Calculated properties

1. Sn$_3$SSe$_3$Te$_2$ (space group P3m1, no. 156): r2SCAN+D3(BJ) volume of the unit cell (Z = 1) 249.5 Å³
2. NaAgSe (space group Cmme): MACE-MPA-0 (machine-learned potential) (remark: doubtful: it relaxed to a cell whose proportions differ from the given one's by over 8%) unit cell volume (12 atoms) 339.4 Å³, volume per atom 28.28 Å³
3. Hf$_4$FeSi (space group P4/mcc, no. 124): r²SCAN cell volume V (12 atoms) 221.4 Å³
4. GaGeSe (space group P$\bar{3}$m1, no. 164): r2SCAN+rVV10 unit-cell volume (Z = 2) 144.2 Å³
5. CaMgPd$_2$In$_4$ (space group Amm2, no. 38): r²SCAN cell volume (Z = 2) 347.5 Å³, volume per atom 21.72 Å³
6. WPdPt (space group Cmcm, no. 63): LDA unit-cell volume (Z = 4) 174.2 Å³
7. Hf3SnO8 (space group I-42m): MACE-MPA-0 (machine-learned potential) volume of the unit cell 274.6 Å³, number of atoms in the cell 24
8. Mo2ReSiC (space group Cmcm): r²SCAN unit cell volume 258.8 Å³, number of atoms in the cell 20
9. Pd$_2$Co$_3$NiO$_6$ (space group C2/m, no. 12): PET-OMat-S (machine-learned potential) unit cell volume 249.6 Å³, number of formula units Z 2
10. Co$_2$B (space group I4/mcm, no. 140): BEEF-vdW unit cell volume (Z = 4) 106.2 Å³
11. LiAgPb$_2$Cl$_6$ (space group R3, no. 146): MACE-MPA-0 (machine-learned potential) conventional cell volume (hexagonal axes) 826.6 Å³, number of formula units Z 3
12. SnSiO4 (space group I41/amd): PBE unit cell volume 264.2 Å³, number of atoms in the cell 24, volume per atom 11.01 Å³
13. Pd$_8$Al (space group I4/mmm, no. 139): MACE-MPA-0 (machine-learned potential) cell volume V (18 atoms) 273.6 Å³
14. CsRb$_3$KNaAs$_2$ (space group P3m1, no. 156): r²SCAN volume of the conventional unit cell (8 atoms) 315.8 Å³, volume per atom 39.48 Å³
15. WIr (space group P4/mmm, no. 123): PET-OMat-S (machine-learned potential) volume of the conventional unit cell (2 atoms) 30.37 Å³
16. MgScPtRh (space group F$\bar{4}$3m, no. 216): HISS cell volume (16 atoms) 253.2 Å³